According to r2SCAN+rVV10, AlZrMoS$_{5}$ (P1) has a unit cell volume (32 atoms) of 649.6 Å³ and a volume per atom of 20.30 Å³. At the r2SCAN+rVV10 level, Zn$_{2}$GeSiP$_{4}$ (I$\bar{4}$) shows a unit cell volume (16 atoms) of 307.7 Å³. At the r2SCAN meta-GGA level, Tm2InSi2 (P4/mbm) shows a volume of the unit cell (Z = 2) of 207.0 Å³ and a volume per atom of 20.70 Å³. According to HSE06+D3(BJ), Ca$_{2}$CdIBr$_{5}$ (Cm) has a unit cell volume of 562.0 Å³, a number of atoms in the cell of 18 and a volume per atom of 31.22 Å³. At the PET-OMAD-S (machine-learned potential) level, SrMg$_{3}$Ge$_{2}$ (Pn$\bar{3}$m) shows a volume of the unit cell (Z = 2) of 310.0 Å³. At the vdW-DF2 level, Hg$_{2}$SSe (P$\bar{4}$m2) shows a cell volume of 119.2 Å³ and a number of formula units Z of 1. At the r2SCAN meta-GGA level, Hf$_{3}$ScP$_{4}$ (P3m1) shows a unit cell volume of 145.3 Å³ and a number of atoms in the cell of 8. At the DFT (PBEsol) level, ordered Zn$_{0.25}$Cd$_{0.75}$Te (P$\bar{4}$3m) shows a conventional cell volume (8 atoms) of 261.0 Å³ and a volume per atom of 32.62 Å³.